r²SCAN+rVV10 with HSE06 band edges predicts that Cu in an interstitial position in BiI3 (bismuth triiodide) [P-31m] has a unpaired electrons (charge +2) of 1, a unpaired electrons (charge +1) of 0.00, a unpaired electrons (charge 0) of 1 and a unpaired electrons (charge -1) of 0.00.
DFT-PBEsol gives AuReO4 [I-4] a mean electron mass of 0.99 electron masses.
r²SCAN+rVV10 gives Y2AcIn3Te6 [C2/m] an energy above hull of 58 meV/atom, a cohesive energy of 4.12 eV/atom, a density of 5.96 g/cm³ and a formation energy with spin-orbit coupling of -1.149 eV/atom.
Boltzmann equation in r²SCAN gives ordered Mg0.25Zn0.75Se [I-42m] a share of the lattice thermal conductivity that is tunnelling between modes at 300 K by the Boltzmann equation in r2SCAN of 1.03 %, a ratio of the best direction's lattice thermal conductivity to the worst's at 300 K by the Boltzmann equation in r2SCAN of 1.00, a lattice thermal conductivity in its worst direction at 300 K by the Boltzmann equation in r2SCAN of 12.88 W/(m K), a mean width of the phonons, as a share of their frequency, at 300 K by the Boltzmann equation in r2SCAN of 0.85 % and a mean lattice thermal conductivity at 300 K by the Boltzmann equation in r2SCAN of 12.92 W/(m K).
r²SCAN+rVV10 with HSE06 band edges gives monolayer antimonene on Ga(010) (remark: the sheet didn't stay whole; this method failed a lab check: a barrier's change between two contacts, against spectra) an electron barrier of 0.820 eV and a hole barrier of 0.650 eV.
DFT-r2SCAN gives CaRhGa [Pnma] an interband ε2 (3 eV) of 9.9 and an interband ε2 (5 eV) of 4.4.
r²SCAN+rVV10 gives cubic AlSb(111)B/rhombohedral Bi2Te2Se(0001) a work of separation of 0.42 J/m² and a shortest distance across of 3.05 Å.
DFT-r2SCAN gives KHg2RhF8 [P2/m] an electron mass (along b) of 0.60 m_e, an electron mass (at 8° from a) of 0.71 m_e and an electron mass (at 8° from the normal to the ab plane) of 0.95 m_e.
r²SCAN+rVV10 predicts that PtTeS [C2/m] has a unscreened plasma energy of free electrons of 1.79 eV, a least unscreened plasma energy over polarisations of 1.62 eV, a lowest plasmon of 20.28 eV, a sunlight absorbed by an opaque piece of 46 %, a daylight through a 10 nm film of 19 % and a width of hyperbolic range of 0.00 eV.
DFT-HSE06 gives LaPtSi3 [I4mm] a density of states within about 0.2 eV of the Fermi level of 0.209 states/eV per atom.
DFT-r2SCAN gives Ti3SnO [Cmcm] a mean Bader charge (Ti) of 1.04 e, a mean Bader charge (Sn) of -1.60 e and a mean Bader charge (O) of -1.52 e.
DFT-r2SCAN predicts that Pd7Ga [Fm-3m] has a density of states within about 0.2 eV of the Fermi level of 1.287 states/eV per atom.
r²SCAN+U predicts that Mn2TiO4 [P4322] has a bulk modulus of 156 GPa.
G0W0 from r²SCAN, before the exciton predicts that Nb2O5 (niobium pentoxide) [C2] has a computed band gap by G0W0, before the exciton of 3.18 eV.
DFT-r2SCAN gives Ta2MnCoIr2Zn2 [P-4m2] a plasma frequency of 2.79 eV, a rms Fermi velocity of 3.87 ×10⁵ m/s, a resistivity times mean free path of 25.9 ×10⁻¹⁶ Ω m², a lowest plasma frequency of 2.77 eV, a highest plasma frequency of 2.84 eV and a resistivity times mean free path along best axis of 25.9 ×10⁻¹⁶ Ω m².
r²SCAN+rVV10 with HSE06 band edges predicts that a rhombohedral CaPtF6(01-12)/cubic Xe(111) junction has a valence offset (film less substrate) of -1.10 eV and a conduction offset (film less substrate) of -3.43 eV.